compound & space group & method & interband ε2 (3 eV) & interband ε2 (5 eV) \\
\hline
IrRhYGe$_{2}$ & I-4m2 & r2SCAN & 11 & 8.5 \\